{"formula": "BeO(10-10) grown on IrO2(101)", "xc": "r2SCAN+rVV10", "remark": "this method missed its lab check", "static permittivity of the film's bulk crystal along the normal": 6.71, "electronic permittivity of the film's bulk crystal along the normal": 2.95}
{"formula": "I41/amd HfSiO4(110) on Fm-3m TiN(100)", "xc": "r2SCAN+rVV10", "remark": "this method missed its lab check", "static permittivity of the film's bulk crystal along the normal": 11.4, "electronic permittivity of the film's bulk crystal along the normal": 3.66}